Simulation summary

- NaSr3FeO6 (space group R-3c): r²SCAN+U electron effective mass for density of states calculations 11 m_e, conduction band effective density of states N_c at 300 K 9.2e+20 cm⁻³, energy separation to the next conduction band of the same spin 0.00 eV, m_h* 3.6 m_e, hole density-of-states effective mass 7.2 m_e, effective valence band density of states (300 K) 4.8e+20 cm⁻³
- TaTl5S4Cl2 (space group Amm2): r²SCAN+rVV10 electron effective mass for density of states calculations 1.2 m_e, conduction band effective density of states N_c at 300 K 3.5e+19 cm⁻³, E_CB2 − E_CB1 0.24 eV, m_h* 0.59 m_e, hole density-of-states effective mass 0.56 m_e, effective valence band density of states (300 K) 1.1e+19 cm⁻³
- rubidium sodium zirconium oxide RbNaZrO3 (space group C2/c): r2SCAN electron effective mass for density of states calculations 0.53 m_e, conduction band effective density of states N_c at 300 K 9.7e+18 cm⁻³, E_CB2 − E_CB1 0.67 eV, m_h* 3.4 m_e, hole density-of-states effective mass 9.2 m_e, effective valence band density of states (300 K) 7e+20 cm⁻³
- C4H5O2N3 (space group P21): r²SCAN+rVV10 electron effective mass for density of states calculations 3.3 m_e, conduction band effective density of states N_c at 300 K 1.5e+20 cm⁻³, E_CB2 − E_CB1 0.46 eV, m_h* 4.0 m_e, hole density-of-states effective mass 5.0 m_e, effective valence band density of states (300 K) 2.8e+20 cm⁻³
- ε-indium sulfide: r2SCAN electron effective mass for density of states calculations 0.11 m_e, conduction band effective density of states N_c at 300 K 8.7e+17 cm⁻³, E_CB2 − E_CB1 1.58 eV, m_h* 0.99 m_e, hole density-of-states effective mass 3.4 m_e, effective valence band density of states (300 K) 1.6e+20 cm⁻³
- rubidium chromium oxide Rb2CrO3 (space group C2/c): r²SCAN+U electron effective mass for density of states calculations 7.6 m_e, conduction band effective density of states N_c at 300 K 5.3e+20 cm⁻³, energy separation to the next conduction band of the same spin 0.05 eV, energy separation to the opposite-spin conduction band minimum 0.79 eV, m_h* 20 m_e, hole density-of-states effective mass 8.2 m_e
- barium bismuth indium oxide Ba4BiInO8 (space group Cmmm): r2SCAN electron effective mass for density of states calculations 0.59 m_e, conduction band effective density of states N_c at 300 K 1.1e+19 cm⁻³, E_CB2 − E_CB1 2.40 eV, m_h* 2.3 m_e, hole density-of-states effective mass 3.7 m_e, effective valence band density of states (300 K) 1.8e+20 cm⁻³
- MgGa2Se2S2 (space group R-3m): r²SCAN+rVV10 electron effective mass for density of states calculations 0.18 m_e, conduction band effective density of states N_c at 300 K 2e+18 cm⁻³, E_CB2 − E_CB1 0.61 eV, m_h* 2.6 m_e, hole density-of-states effective mass 6.3 m_e, effective valence band density of states (300 K) 3.9e+20 cm⁻³
- hexagonal perovskite Ta4Ba5O15: r2SCAN electron effective mass for density of states calculations 1.7 m_e, conduction band effective density of states N_c at 300 K 5.4e+19 cm⁻³, E_CB2 − E_CB1 0.04 eV, m_h* 3.4 m_e, hole density-of-states effective mass 2.9 m_e, effective valence band density of states (300 K) 1.2e+20 cm⁻³
- barium fluoride (space group P-62m): r2SCAN electron effective mass for density of states calculations 0.67 m_e, conduction band effective density of states N_c at 300 K 1.4e+19 cm⁻³, E_CB2 − E_CB1 1.19 eV, m_h* 5.6 m_e, hole density-of-states effective mass 19 m_e, effective valence band density of states (300 K) 2.1e+21 cm⁻³
- ytterbium stannate pyrochlore: r2SCAN electron effective mass for density of states calculations 5.7 m_e, conduction band effective density of states N_c at 300 K 3.5e+20 cm⁻³, energy separation to the next conduction band of the same spin 0.01 eV, energy separation to the opposite-spin conduction band minimum 2.62 eV, m_h* 16 m_e, hole density-of-states effective mass 11 m_e
- magnesium manganese molybdenum nitride MgMnMo2N4 (space group P2/c): r2SCAN electron effective mass for density of states calculations 5.5 m_e, conduction band effective density of states N_c at 300 K 3.3e+20 cm⁻³, energy separation to the next conduction band of the same spin 0.00 eV, m_h* 1.3 m_e, hole density-of-states effective mass 1.3 m_e, effective valence band density of states (300 K) 3.9e+19 cm⁻³
- KPbAsCl6 (space group P312): r²SCAN+rVV10 electron effective mass for density of states calculations 0.85 m_e, conduction band effective density of states N_c at 300 K 2e+19 cm⁻³, E_CB2 − E_CB1 0.44 eV, m_h* 3.1 m_e, hole density-of-states effective mass 2.7 m_e, effective valence band density of states (300 K) 1.1e+20 cm⁻³
- C14H11F2N3S (space group P-1): r²SCAN+rVV10 electron effective mass for density of states calculations 7.2 m_e, conduction band effective density of states N_c at 300 K 4.8e+20 cm⁻³, E_CB2 − E_CB1 0.19 eV, m_h* 34 m_e, hole density-of-states effective mass 14 m_e, effective valence band density of states (300 K) 1.4e+21 cm⁻³
- CuY3SiS7 (space group P63): r2SCAN electron effective mass for density of states calculations 1.3 m_e, conduction band effective density of states N_c at 300 K 3.8e+19 cm⁻³, E_CB2 − E_CB1 0.49 eV, m_h* 1.6 m_e, hole density-of-states effective mass 2.5 m_e, effective valence band density of states (300 K) 9.7e+19 cm⁻³
- mercury(II) arsenate (space group P21/c): r2SCAN electron effective mass for density of states calculations 0.39 m_e, conduction band effective density of states N_c at 300 K 6.1e+18 cm⁻³, E_CB2 − E_CB1 1.32 eV, m_h* 6.2 m_e, hole density-of-states effective mass 6.9 m_e, effective valence band density of states (300 K) 4.5e+20 cm⁻³
- C12H12CoS (space group C2): r²SCAN+rVV10 electron effective mass for density of states calculations 6.4 m_e, conduction band effective density of states N_c at 300 K 4e+20 cm⁻³, E_CB2 − E_CB1 0.00 eV, m_h* 9.0 m_e, hole density-of-states effective mass 11 m_e, effective valence band density of states (300 K) 8.8e+20 cm⁻³
- C30H32N6NiO4P2S4 (space group P-1): r²SCAN+rVV10 electron effective mass for density of states calculations 13 m_e, conduction band effective density of states N_c at 300 K 1.2e+21 cm⁻³, energy separation to the next conduction band of the same spin 0.50 eV, energy separation to the opposite-spin conduction band minimum 0.00 eV, m_h* 13 m_e, hole density-of-states effective mass 5.0 m_e
- intermetallic SrCaSn (space group P21/m): r2SCAN electron effective mass for density of states calculations 0.41 m_e, conduction band effective density of states N_c at 300 K 6.5e+18 cm⁻³, E_CB2 − E_CB1 0.31 eV, m_h* 0.86 m_e, hole density-of-states effective mass 2.1 m_e, effective valence band density of states (300 K) 7.4e+19 cm⁻³
- strontium nickel neptunium sulfide Sr2NiNpS5 (space group Cmc21): r2SCAN electron effective mass for density of states calculations 8.1 m_e, conduction band effective density of states N_c at 300 K 5.8e+20 cm⁻³, energy separation to the next conduction band of the same spin 0.00 eV, m_h* 1.0 m_e, hole density-of-states effective mass 2.0 m_e, effective valence band density of states (300 K) 7e+19 cm⁻³
- Sr3Cu3P4O16 (space group C2/c): r2SCAN electron effective mass for density of states calculations 12 m_e, conduction band effective density of states N_c at 300 K 1e+21 cm⁻³, energy separation to the next conduction band of the same spin 0.00 eV, m_h* 4.5 m_e, hole density-of-states effective mass 7.0 m_e, effective valence band density of states (300 K) 4.7e+20 cm⁻³
- cesium thallium magnesium bromide Cs3TlMg2Br8 (space group P-3m1): r²SCAN+rVV10 electron effective mass for density of states calculations 6.2 m_e, conduction band effective density of states N_c at 300 K 3.9e+20 cm⁻³, E_CB2 − E_CB1 0.10 eV, m_h* 3.3 m_e, hole density-of-states effective mass 4.8 m_e, effective valence band density of states (300 K) 2.6e+20 cm⁻³
- cesium rubidium fluoride Cs5Rb3F8 (space group R-3m): r2SCAN electron effective mass for density of states calculations 0.44 m_e, conduction band effective density of states N_c at 300 K 7.4e+18 cm⁻³, E_CB2 − E_CB1 0.16 eV, m_h* 2.4 m_e, hole density-of-states effective mass 12 m_e, effective valence band density of states (300 K) 1e+21 cm⁻³
- rubidium mercury zirconium oxide Rb2HgZr3O8 (space group R3m): r2SCAN electron effective mass for density of states calculations 0.60 m_e, conduction band effective density of states N_c at 300 K 1.2e+19 cm⁻³, E_CB2 − E_CB1 1.40 eV, m_h* 2.5 m_e, hole density-of-states effective mass 5.8 m_e, effective valence band density of states (300 K) 3.5e+20 cm⁻³